Calculated properties

* K2Cu2UTe4 (C2/m): r2SCAN+rVV10 N_3d(EF) of Cu in states/(eV·Cu atom) 0.061, N_6d(EF) of U in states/(eV·U atom) 0.062, N_5f(EF) of U in states/(eV·U atom) 1.57, N_5s(EF) of Te in states/(eV·Te atom) 0.003, N_5p(EF) of Te in states/(eV·Te atom) 0.14